Computed values

When EuNiN (Pnma, No. 62) is calculated with r²SCAN, the cell volume V is 569.9 Å³, the number of formula units Z is 12 and the volume per atom is 15.83 Å³. When Ta2WMo6 (C2/m, No. 12) is calculated with MACE-MPA-0 (machine-learned potential), the volume of the unit cell is 292.3 Å³ and the number of formula units Z is 2. We ran LDA on Zn3Si (P6_3/mmc, No. 194) and found that its volume of the conventional unit cell (Z = 2) is 114.7 Å³. We ran r²SCAN+rVV10 on HgHfSe2 (P-3m1, No. 164) and found that its cell volume V is 210.8 Å³, its number of atoms in the cell is 8 and its volume per atom is 26.35 Å³. When Zr4Mn (I4/m, No. 87) is calculated with r²SCAN, the unit cell volume is 211.2 Å³ and the number of formula units Z is 2. When Fe2VS3 (P2_1/m, No. 11) is calculated with r²SCAN+rVV10, the unit cell volume (Z = 2) is 212.9 Å³. We ran MACE-MPA-0 (machine-learned potential) on Ge5Si (I-4m2) and found that its cell volume V (Z = 2) is 273.0 Å³. We ran PET-OMat-S (machine-learned potential) on FeCoPd (I4mm, No. 107) (remark: doubtful: it relaxed to a cell whose proportions differ from the given one's by over 8%) and found that its unit cell volume is 77.94 Å³ and its number of atoms in the cell is 6.